DFT results

With r2SCAN, we obtain for Rb2ThO3 (C2/m) a unit cell volume (Z = 4) of 486.0 Å³.
Calculations on BeCN2 (R3m) with r2SCAN yield a cell volume (hexagonal axes) of 314.6 Å³ and a number of formula units Z of 9.
With MACE-MPA-0 (machine-learned potential), we obtain for MgPdCuGe (F-43m) a conventional cell volume (Z = 4) of 242.8 Å³ and a volume per atom of 15.18 Å³.
Calculations on Si2S3O (C2) with PET-OMAD-S (machine-learned potential) yield a cell volume V of 244.1 Å³ and a number of atoms in the cell of 12.
With PET-OMat-S (machine-learned potential), we obtain for Cd3STe2 (P1) a cell volume V of 349.0 Å³ and a number of atoms in the cell of 12.
With PET-OMAD-S (machine-learned potential), we obtain for TlNa2 (P6/mmm) a volume of the unit cell (3 atoms) of 81.75 Å³ and a volume per atom of 27.25 Å³.
With PBEsol, we obtain for EuF3 (P63/m) a volume of the conventional unit cell of 113.3 Å³ and a number of formula units Z of 2.
Calculations on Co3PtSi4 (R3) with PET-OMat-S (machine-learned potential) yield a volume of the unit cell (hexagonal axes) of 283.5 Å³ and a number of formula units Z of 3.
Calculations on YAl3N4 (R3m) with PET-MAD-S 1.6+D3(BJ) (machine-learned potential) yield a unit cell volume (hexagonal axes, 24 atoms) of 289.9 Å³ and a volume per atom of 12.08 Å³.
With r2SCAN, we obtain for tetragonal double perovskite barium yttrium tantalate a unit cell volume (Z = 2) of 301.8 Å³.
With GFN1-xTB (tight binding), we obtain for SnSi4 (I-4m2) a unit cell volume of 473.7 Å³ and a number of atoms in the cell of 20.
Calculations on manganese tetraboride (MnB4) (Pnnm) with r2SCAN yield a volume of the conventional unit cell of 72.00 Å³ and a number of atoms in the cell of 10.
Calculations on Ba18Dy7Ga5O36 (P321) with HSE06 yield a unit cell volume of 1088 Å³ and a number of formula units Z of 1.
Calculations on NiAgAl (Cmcm) with optB88-vdW (remark: doubtful: it relaxed to a cell whose proportions differ from the given one's by over 8%) yield a unit cell volume of 176.8 Å³ and a number of formula units Z of 4.
Calculations on Nb4V2CN5 (P3m1) with PET-OMAD-S (machine-learned potential) yield a unit cell volume (Z = 1) of 118.3 Å³.
Calculations on Heusler Pd2TiSn (Fm-3m) with optB88-vdW yield a unit-cell volume of 269.4 Å³, a number of atoms in the cell of 16 and a volume per atom of 16.84 Å³.